Computed values

| Compound | Space group | Theory | Remark | Result |
|---|---|---|---|---|
| BaSrIrNiO6 | F-43m | PBEsol | - | volume of the unit cell 489.5 Å³; number of atoms in the cell 40 |
| Ti4AgC3 | P6_3/mmc | r²SCAN | - | volume of the unit cell 195.2 Å³; number of formula units Z 2 |
| RuWMo2 | Fm-3m | PBE | - | conventional cell volume (16 atoms) 248.2 Å³; volume per atom 15.51 Å³ |
| Sn3Se | Pmm2 | SevenNet-0 (machine-learned potential) | - | unit cell volume 115.9 Å³; number of atoms in the cell 4 |
| CdBe2O3 | Pm | r²SCAN | - | unit cell volume (72 atoms) 656.6 Å³ |
| LiTlCe2S4 | Cmcm | r²SCAN+rVV10 | - | conventional cell volume 823.0 Å³; number of formula units Z 4 |
| Na2MgSiSe4 | I-42m | MACE-MPA-0 (machine-learned potential) | - | cell volume V 385.9 Å³; number of atoms in the cell 16 |
| Rb2PoI6 | I4/m | HSE06 | - | volume of the unit cell (Z = 2) 851.3 Å³ |
| KIrS2 | R-3m | MACE-MPA-0 (machine-learned potential) | - | unit cell volume (hexagonal axes) 249.1 Å³; number of formula units Z 3 |
| Ta3NbCr2 | P4/mmm | HISS | - | conventional cell volume 94.94 Å³; number of atoms in the cell 6 |
| TiSi2O6 | C2/c | r²SCAN | - | volume of the unit cell 419.0 Å³; number of atoms in the cell 36 |
| NaIn3Se3 | Pnnm | r²SCAN+rVV10 | - | volume of the conventional unit cell 747.9 Å³; number of atoms in the cell 28; volume per atom 26.71 Å³ |
| In3GaAsSb3 | R3m | LDA | - | volume of the conventional unit cell (hexagonal axes, 24 atoms) 737.5 Å³; volume per atom 30.73 Å³ |
| LaPdAl | P-6m2 | MS-PBEl | - | unit cell volume (Z = 1) 70.51 Å³ |
| C7H5IO2 | P21 | PET-OMat-S+D3(BJ) (machine-learned potential) | - | cell volume 345.6 Å³; number of formula units Z 2; volume per atom 11.52 Å³ |
| Bi2SbAsSeTe5 | Pm | PBE+D3(BJ) | - | unit cell volume 305.4 Å³; number of atoms in the cell 10 |
| LaSeCl | Pnma | r²SCAN+rVV10 | - | unit-cell volume (Z = 4) 301.0 Å³ |
| CsBrF2 | Pnnm | PBEsol+D3 | doubtful: it relaxed to a cell whose proportions differ from the given one's by over 8% | cell volume V (8 atoms) 213.0 Å³; volume per atom 26.63 Å³ |
| Li5NBr2 | Immm | rSCAN | - | unit-cell volume 274.2 Å³; number of atoms in the cell 16 |
| MoSiC2 | R3m | PBEsol | - | unit cell volume (hexagonal axes) 137.8 Å³; number of atoms in the cell 12; volume per atom 11.48 Å³ |
| CsCdPO4 | P6_3 | r²SCAN+rVV10 | - | conventional cell volume 249.5 Å³; number of atoms in the cell 14; volume per atom 17.82 Å³ |
| Nb4W5 | P-3m1 | PBEsol | - | conventional cell volume 147.5 Å³; number of formula units Z 1; volume per atom 16.39 Å³ |
| AlB3N4 | P-43m | r²SCAN | - | cell volume 55.76 Å³; number of formula units Z 1 |
| Sb8Te9 | P-3m1 | rev-vdW-DF2 | - | unit cell volume (17 atoms) 557.1 Å³; volume per atom 32.77 Å³ |